First-principles data

r2SCAN+rVV10 gives orthorhombic Ag3ITe (space group #59) a volume of the unit cell of 247.0 Å³ and a number of atoms in the cell of 10. HSE06 predicts that tetragonal Ge3Pb6Sn (space group #119) has a volume of the unit cell (20 atoms) of 702.7 Å³. LAK gives TaVN (space group P-3m1) a unit cell volume (Z = 2) of 73.71 Å³. PET-MAD-S 1.6 (machine-learned potential) gives tetragonal Hg2P2Pb (space group #115) a cell volume of 118.2 Å³ and a number of formula units Z of 1. r²SCAN gives monoclinic AgLiO3Pb (space group #12) a volume of the conventional unit cell (24 atoms) of 347.3 Å³. r2SCAN+U gives triclinic F5FeZn (space group #2) a conventional cell volume of 175.4 Å³, a number of formula units Z of 2 and a volume per atom of 12.53 Å³. PBE gives Cr3Fe3Sn2 (space group P-6m2) a unit cell volume (Z = 1) of 113.9 Å³. r²SCAN predicts that rhombohedral Ir2Ti3V3 (space group #155) has a cell volume (hexagonal axes) of 346.4 Å³, a number of formula units Z of 3 and a volume per atom of 14.44 Å³. PBEsol gives Nb3Ta3PtAl (space group R3) a conventional cell volume (hexagonal axes, 24 atoms) of 406.7 Å³. PBEsol predicts that trigonal Hf2Rh9V (space group #164) has a unit-cell volume of 171.2 Å³, a number of formula units Z of 1 and a volume per atom of 14.27 Å³. r²SCAN predicts that hexagonal AsMnNi (space group #189) has a cell volume V of 123.1 Å³ and a number of formula units Z of 3. r²SCAN predicts that tetragonal GaNi2Ta2 (space group #127) has a unit-cell volume of 142.9 Å³, a number of formula units Z of 2 and a volume per atom of 14.29 Å³.